First-principles data

columbite MgNb$_2$O$_6$, T = 300 K by r²SCAN → Λ$_{median}$ of heat-carrying phonons 37 nm, median group velocity of heat-carrying phonons 3.4 km/s, median heat-carrier lifetime 10 ps
La2Cu2O5 (P42/m), at 300 K by r²SCAN → Λ$_{median}$ of heat-carrying phonons 59 nm, median group velocity of heat-carrying phonons 3.3 km/s, median heat-carrier lifetime 16 ps